Benchmark for AlB2-type HfB2 (P6/mmm)

Melting point. Measurements give 3380 °C, or 3653 K (congruent), 3250 °C, or 3523 K (approximate) and 3335 °C, or 3608 K. Calculations give 3624 K with PET-MAD, by thermodynamic integration, by a universal potential.

Cohesive energy. Measurements give 7.24 eV per atom (hexagonal, atomization energy from thermochemical data at 298 K). Calculations give 7.31 eV/atom with DFT-PBE, 7.32 eV/atom with DFT-r2SCAN, 7.53 eV/atom with r2SCAN+rVV10 and 6.87 eV/atom with RPA, on the r2SCAN structure.

Density. In the lab it is 11.01 g/cm³. Calculations give 11.38 g/cm³ with DFT-PBEsol, 11.12 g/cm³ with DFT-PBE, 11.27 g/cm³ with r2SCAN+rVV10 and 11.21 g/cm³ with DFT-r2SCAN.

Debye temperature. Experiment gives 550 K and 499 K (calorimetric, low-temperature heat capacity). Calculations give 688.4 K with MACE-MPA-0 (machine-learned potential), 734 K with DFT (LDA), 734.1 K with DFT-HSE06, 730.1 K with r2SCAN+rVV10, 722.9 K with DFT-r2SCAN, 726.6 K with DFT-PBEsol, 700.2 K with PET-OMat-S (machine-learned potential), 654.6 K with PET-OMAD-S (machine-learned potential), 700.8 K with optB88-vdW, 652.3 K with PET-MAD-S 1.6 (machine-learned potential), 577.6 K with SevenNet-l3i5 (machine-learned potential) and 710 K with DFT-PBE.

Lattice thermal conductivity at 300 K. Experiment gives 105 W/(m K) (thermal conductivity, 293 K). Calculations give 100 W/(m K) with DFT-r2SCAN.

Entropy at 300 K. Measurements give 10.2 cal/(mol K) (standard entropy, 298 K). Calculations give 41.04 J/(K mol HfB2) with DFT (LDA), 45.69 J/(K mol HfB2) with PET-OMAD-S (machine-learned potential), 41.61 J/(K mol HfB2) with DFT-PBEsol and 42.9 J/(K mol HfB2) with DFT-PBE.